First-principles data

Cr$_2$PaSbO$_8$ (I-4m2, tetragonal) was studied in r2SCAN+U, where its electron effective mass m$_n$* (density of states) equals 0.83 m_e, its effective density of states for electrons at T = 300 K equals 1.9e+19 cm^-3, its splitting between the lowest CB and the next like-spin CB equals 0.52 eV, its absolute energy difference between the majority- and minority-spin conduction band edges equals 0.87 eV, its effective mass of holes equals 1.4 m_e and its valence band DOS mass equals 1.4 m_e.
Within r2SCAN, Mg$_6$SnO$_8$ (Fm-3m, cubic) is found to have an electron effective mass m$_n$* (density of states) of 0.36 m_e, an effective density of states for electrons at T = 300 K of 5.5e+18 cm^-3, an energy separation to the next conduction band of 3.38 eV, an effective mass of holes of 2.4 m_e, a valence band DOS mass of 11 m_e and a N$_v$ at 300 K of 9.7e+20 cm^-3.
Within r2SCAN+rVV10, NaTcBr5 (No. 15) is found to have an electron effective mass m$_n$* (density of states) of 4.9 m_e, an effective density of states for electrons at T = 300 K of 2.8e+20 cm^-3, a splitting between the lowest CB and the next like-spin CB of 0.00 eV, an effective mass of holes of 1.5 m_e, a valence band DOS mass of 2.3 m_e and a N$_v$ at 300 K of 8.5e+19 cm^-3.
Within r2SCAN+U, CaMnTi(PO$_4$)$_3$ (Cc, monoclinic) is found to have an electron effective mass m$_n$* (density of states) of 1.5 m_e, an effective density of states for electrons at T = 300 K of 4.7e+19 cm^-3, a splitting between the lowest CB and the next like-spin CB of 0.49 eV, an absolute energy difference between the majority- and minority-spin conduction band edges of 1.01 eV, an effective mass of holes of 2.2 m_e and a valence band DOS mass of 1.6 m_e.
Within r2SCAN, K$_2$RhAgH$_6$ (P-3m1, trigonal) is found to have an electron effective mass m$_n$* (density of states) of 1.5 m_e, an effective density of states for electrons at T = 300 K of 4.5e+19 cm^-3, an energy separation to the next conduction band of 0.79 eV, an effective mass of holes of 1.7 m_e, a valence band DOS mass of 6.4 m_e and a N$_v$ at 300 K of 4e+20 cm^-3.
Zr$_3$Pd$_3$Bi$_4$ (I-43d, cubic) was studied in r2SCAN, where its electron effective mass m$_n$* (density of states) equals 0.89 m_e, its effective density of states for electrons at T = 300 K equals 2.1e+19 cm^-3, its energy separation to the next conduction band equals 0.00 eV, its effective mass of holes equals 1.2 m_e, its valence band DOS mass equals 6.7 m_e and its N$_v$ at 300 K equals 4.4e+20 cm^-3.
Ca$_3$FeRhO$_6$ (R-3c, rhombohedral) was studied in r2SCAN+U, where its electron effective mass m$_n$* (density of states) equals 12 m_e, its effective density of states for electrons at T = 300 K equals 1e+21 cm^-3, its splitting between the lowest CB and the next like-spin CB equals 0.00 eV, its effective mass of holes equals 3.7 m_e, its valence band DOS mass equals 4.1 m_e and its N$_v$ at 300 K equals 2.1e+20 cm^-3.
Within r2SCAN+rVV10, NaCa$_2$ScCl$_8$ (P2/m, monoclinic) is found to have an electron effective mass m$_n$* (density of states) of 16 m_e, an effective density of states for electrons at T = 300 K of 1.6e+21 cm^-3, an energy separation to the next conduction band of 0.00 eV, an effective mass of holes of 8.5 m_e, a valence band DOS mass of 11 m_e and a N$_v$ at 300 K of 8.9e+20 cm^-3.
MgBe$_2$Se$_3$ (Cc, monoclinic) was studied in r2SCAN, where its electron effective mass m$_n$* (density of states) equals 0.39 m_e, its effective density of states for electrons at T = 300 K equals 6.2e+18 cm^-3, its energy separation to the next conduction band equals 1.45 eV, its effective mass of holes equals 0.78 m_e, its valence band DOS mass equals 1.3 m_e and its N$_v$ at 300 K equals 3.9e+19 cm^-3.
CsRbVS$_3$ (C2/m, monoclinic) was studied in r2SCAN+rVV10, where its electron effective mass m$_n$* (density of states) equals 3.5 m_e, its effective density of states for electrons at T = 300 K equals 1.6e+20 cm^-3, its energy separation to the next conduction band equals 0.39 eV, its effective mass of holes equals 4.7 m_e, its valence band DOS mass equals 8.9 m_e and its N$_v$ at 300 K equals 6.7e+20 cm^-3.
KHg$_2$RhF$_8$ (P2/m, monoclinic) was studied in r2SCAN, where its electron effective mass m$_n$* (density of states) equals 0.73 m_e, its effective density of states for electrons at T = 300 K equals 1.6e+19 cm^-3, its energy separation to the next conduction band equals 1.41 eV, its effective mass of holes equals 10 m_e, its valence band DOS mass equals 14 m_e and its N$_v$ at 300 K equals 1.3e+21 cm^-3.
Within r2SCAN, BaSr2(BO3)2 (C2/m) is found to have an electron effective mass m$_n$* (density of states) of 0.71 m_e, an effective density of states for electrons at T = 300 K of 1.5e+19 cm^-3, an energy separation to the next conduction band of 1.23 eV, an effective mass of holes of 1.7 m_e, a valence band DOS mass of 2.2 m_e and a N$_v$ at 300 K of 8.3e+19 cm^-3.
La3CuSnSe7 (No. 173) was studied in r2SCAN+rVV10, where its electron effective mass m$_n$* (density of states) equals 1.3 m_e, its effective density of states for electrons at T = 300 K equals 3.6e+19 cm^-3, its energy separation to the next conduction band equals 0.37 eV, its effective mass of holes equals 1.3 m_e, its valence band DOS mass equals 2.1 m_e and its N$_v$ at 300 K equals 7.7e+19 cm^-3.
Within r2SCAN+rVV10, C$_{11}$H$_{16}$Cu$_3$N$_6$OS$_3$ (P-1, triclinic) is found to have an electron effective mass m$_n$* (density of states) of 14 m_e, an effective density of states for electrons at T = 300 K of 1.3e+21 cm^-3, a splitting between the lowest CB and the next like-spin CB of 0.37 eV, an effective mass of holes of 2.9 m_e, an in-plane m$_h$* of 1.9 m_e and a valence band DOS mass of 6.6 m_e.
LiAc$_2$CoO$_6$ (I4/mmm, tetragonal) was studied in r2SCAN+U, where its electron effective mass m$_n$* (density of states) equals 3.7 m_e, its effective density of states for electrons at T = 300 K equals 1.8e+20 cm^-3, its splitting between the lowest CB and the next like-spin CB equals 0.29 eV, its effective mass of holes equals 2.7 m_e, its valence band DOS mass equals 7.8 m_e and its N$_v$ at 300 K equals 5.4e+20 cm^-3.
RbSnS$_3$ (P-1, triclinic) was studied in r2SCAN+rVV10, where its electron effective mass m$_n$* (density of states) equals 0.90 m_e, its effective density of states for electrons at T = 300 K equals 2.1e+19 cm^-3, its energy separation to the next conduction band equals 0.76 eV, its effective mass of holes equals 2.3 m_e, its valence band DOS mass equals 2.8 m_e and its N$_v$ at 300 K equals 1.2e+20 cm^-3.